First-principles data

CuPt-ordered In₀.₅Ga₀.₅P was studied in DFT (PBE), where its volume per atom equals 23.7 Å³/atom.
Bi₂CdSe (P6₃/mmc) was studied in r2SCAN+rVV10, where its volume per atom equals 34.6 Å³/atom.